We ran r2SCAN+rVV10, with HSE06's ε∞ on MnMg₄S₅ (I4̄, #82) and found that its highest optical phonon frequency for q → 0 including the nonanalytic term is 425 1/cm.

We ran r2SCAN+rVV10 with HSE06 band edges on HoTl(100) [Pm3̄m] deposited on palladium(II) selenide (001) [P4₂/mbc] (remark: this method failed a lab check: a barrier's change between two metals on one substrate; 4f levels left out) and found that its electron injection barrier is 0.09 eV and its hole injection barrier is 0.82 eV.

We ran HSE06 on Si on O's site in amorphous Si2N2O (remark: this method missed its lab check in oxides; a learned potential made the glass; often inside a band) and found that its spread (1σ) across sites of the vertical defect level above Ev for charge 0 to -1 is 0.52 eV.

When Hf3CdC2 (P63/mmc) (+2.4% biaxial strain in the (11-20) plane, other dimensions held) is calculated with PET-OMAD-S (machine-learned potential), the strain energy per atom is 16.16 meV atom⁻¹ and the mean biaxial stress (tension positive) is 6.533 GPa.

We ran GW (G0W0 from PBE) on calcium acetylide (CaC₂) (I4/mmm, #139) (under an applied pressure of 6 GPa) and found that its calculated minimum direct band gap is 3.794 eV.

We ran r2SCAN+rVV10 on C2/m TaSb2(10-1) on Fm-3m Rb2TeCl6(111) (remark: this method failed a lab check: work of separation) and found that its work of separation is 0.218 J/m^2.

When PuICl (P3m1, #156) is calculated with r2SCAN+rVV10, the main component Vzz of the EFG tensor at I is 5.31 ×10²¹ V/m², the asymmetry parameter of the electric field gradient at I is 0.00, the unsigned quadrupole coupling constant (QCC) of I is 88.3 MHz, the frequency of the uppermost I NQR line is 26.5 MHz, the main component Vzz of the EFG tensor at Cl is -0.65 ×10²¹ V/m² and the asymmetry parameter of the electric field gradient at Cl is 0.00.

We ran r2SCAN on Mo₄ErNa₅O₁₆ (I4₁/a, #88) (300 K) and found that its wavenumber below which vibrational modes carry 50% of the heat current is 38 1/cm and its wavenumber below which vibrational modes carry 90% of the heat current is 127 1/cm.

We ran r2SCAN on RhZrHf (Cmcm, #63) and found that its E_f is -0.62 eV atom⁻¹.

When melt-quenched amorphous Si₀.₆B₀.₄O₀.₇₅N₀.₇ is calculated with r2SCAN with HSE06's shift (remark: a learned potential made the glass), the calculated Tauc gap is 4.93 eV and the RI at 633 nm is 1.714.

When Heusler FeCo₂Si (+1.8% [001]/[110] shear strain) is calculated with LDA (remark: doubtful: the average over energy may be far from the value at the Fermi level itself, and can even change the other way), the DOS near EF (about ±0.2 eV) is 1.401 states/eV per atom.

When Cu₂IBr₃ (Pm, #6) is calculated with r2SCAN+rVV10, the me*[010] is 3.5 m0 and the me* along a is 3.8 m0.